Calculated properties

Calculations on Hg<sub>2</sub>MgTe<sub>3</sub> (Cmc2<sub>1</sub>, #36) with MACE-MPA-0 (machine-learned potential) yield a K<sub>0</sub> of 34 GPa.
Calculations on Nb<sub>5</sub>TaZr<sub>2</sub>O<sub>12</sub> (P1, #1) with HSE06 hybrid DFT (remark: doubtful: it includes the strain energy of another functional's geometry) yield a mixing enthalpy with respect to R-3 ZrNb<sub>3</sub>O<sub>6</sub> and R-3 ZrTa<sub>3</sub>O<sub>6</sub> of -2.401 meV atom⁻¹.
With r2SCAN+rVV10, we obtain for CrCuRb<sub>2</sub>S<sub>4</sub> (Fddd, #70) a 3p-projected electron count per S site in the occupied bands of 4.8 and a mean energy of the filled sulfur 3p states measured from the Fermi level of -2.99 eV.
With r2SCAN meta-GGA, we obtain for Ag2Pd2RhO6 (C2/m) an avg. Bader charge (Ag) of 0.59 e, an avg. Bader charge (Pd) of 1.35 e, an avg. Bader charge (Rh) of 1.41 e and an avg. Bader charge (O) of -0.88 e.
Calculations on the (110) surface of Fe3B2 (P4/mbm) (ending in B over Fe2B2) with r2SCAN meta-GGA yield a work function Φ of 5.27 eV.
With r2SCAN+rVV10, we obtain for trigonal calcium iodide (0001) on hexagonal boron nitride (0001) a work of separation of 0.227 J/m², a shortest film–substrate distance of 3.62 Å and a potential step due to the interface dipole of 0.108 eV.
With LDA (VWN), we obtain for Pt<sub>6</sub>Co<sub>5</sub> (Immm, #71) a net magnetization of 1.03 μ_B/atom.
With rev-vdW-DF2, we obtain for La<sub>4</sub>SiGeBr<sub>4</sub> (P2/m, #10) (under +1.2% shear between [100] and [010]) (remark: doubtful) a directionally averaged hole effective mass (harmonic mean) of 0.865 m0.
Calculations on Ag<sub>3</sub>Y<sub>2</sub>Ca (P-3m1, #164) with r2SCAN meta-GGA yield a (ρλ)_max (worst transport axis) of 19.1 ×10⁻¹⁶ Ω m².
With HSE06 hybrid DFT, we obtain for a native Ti interstitial in rhombohedral barium titanate (R3m, #160) a transition level (4+/3+) above E<sub>v</sub> of 2.23 eV, a transition level (4+/3+) below E<sub>c</sub> of 1.97 eV, a triple donor level (3+/2+) above E<sub>v</sub> of 3.86 eV and a triple donor level (3+/2+) below E<sub>c</sub> of 0.35 eV.
With r2SCAN+U, we obtain for NpUO<sub>4</sub> (R-3m, #166) a m<sub>e</sub>* (DOS) of 5.1 m0, a 300 K effective density of conduction-band states N<sub>C</sub> of 2.9e+20 cm⁻³, an energy offset of the next same-spin conduction band of 0.08 eV, an energy of the opposite-spin conduction band minimum above the CBM of 0.89 eV, an effective mass (holes) of 5.4 m0 and a hole DOS mass m<sub>dh</sub> of 7.0 m0.
Calculations on AgLaF<sub>4</sub> (P4/mmm, #123) with r2SCAN meta-GGA yield an optical absorption threshold at 10 per micron of 6.433 eV, a reflectance at 589 nm of 5.701 %, an index of refraction n for 589 nm light of 1.627, an extinction coefficient at 589 nm of 0.000, an index of refraction n for 193 nm light of 1.879 and an extinction coefficient at 193 nm of 0.148.
With HSE06 hybrid DFT, we obtain for AgCuZnSiTe4 (I-4) a calculated E<sub>g</sub>^dir of 0.99 eV, a calculated E<sub>g</sub> (with SOC) of 0.75 eV and a calculated lowest direct energy gap with spin–orbit effects of 0.75 eV.
Calculations on Ti<sub>3</sub>MnO<sub>8</sub> (P6<sub>3</sub>mc, #186) with r2SCAN+U yield a shear modulus G of 79.0 GPa, an E of 202 GPa, a Poisson ratio of 0.28, a mass density of 4.11 g/cm³, a K of 145 GPa and a universal anisotropy of 0.43.
With r2SCAN meta-GGA, we obtain for ZnPd<sub>2</sub>Ba<sub>6</sub> (P-31m, #162) a net magnetization of 0.01 μ_B/atom.
With HSE06 hybrid DFT, we obtain for Cu<sub>2</sub>Rb<sub>5</sub>KBr<sub>4</sub> (C2/m, #12) (remark: doubtful) a directionally averaged hole effective mass (harmonic mean) of 1.650 m0.